Simulation summary

r²SCAN+U predicts that GeNiO₃ (R3̄) has a shortest Ge–O bond length of 1.86 Å and a shortest Ni–O bond length of 2.02 Å.
PBEsol+DMFT at 600 K with a fixed double counting gives ErNiRu (Imma) (remark: 4f levels left out) a share of the density of states projected onto magnetic ions at the poorer gap edge in dynamical mean-field theory (0 if there is no gap or a wide band sets it) of 0.00 %.
r²SCAN+U predicts that Sr2NiRhO6 (I4/m) (at 300 K) has a median mean free path (MFP) of heat-conducting phonons of 2.8 nm, a median speed of heat-carrying phonons of 2.4 km/s and a median relaxation time of heat-carrying phonons of 1.5 ps.
r2SCAN gives IrTa₆W₅ (Immm) an elastic shear modulus of 114 GPa, a Young's modulus of 298 GPa, a lateral contraction ratio ν of 0.31, a density ρ of 18.3 g cm⁻³, a bulk modulus under hydrostatic loading of 267 GPa and a universal anisotropy index A^U of 0.07.
r²SCAN with HSE06 band edges gives Tl on Pb's site in Pb2B2O5 (P1) (site 1a at 0.57 0.95 0.86) a ZPL energy for electron capture by the 0 charge state of 2.79 eV, a Franck–Condon relaxation energy on electron trapping by the 0 charge state of 0.90 eV, a ⟨ħω⟩ (e⁻ capture, initial q = 0) of 56 meV, a classical barrier height Eb for radiationless electron capture at defect charge 0 of 0.99 eV, a luminescence band maximum for radiative capture of an electron by the defect with charge 0 of 1.89 eV and an emission bandwidth at room temperature for electron capture by a center of charge 0 of 0.59 eV.
r²SCAN with spin–orbit coupling gives Al₄Co₂₅ (I4̄3m) a net spin magnetization of 1.54 T.
r2SCAN gives YbCuAl2 (R-3m) a L* of 80, a CIELAB red-green coordinate a* of 5, a CIE 1976 b* coordinate of 3 and a CIELAB chroma C* of 5.
r²SCAN with spin–orbit coupling predicts that conduction-band electrons in Ag₂Mg₂O₆Te (C2/m) has a S (600 K, doping 1e+18 cm⁻³) of -504 μV K⁻¹, a S (600 K, doping 1e+19 cm⁻³) of -309 μV K⁻¹ and a S (600 K, doping 1e+20 cm⁻³) of -133 μV K⁻¹.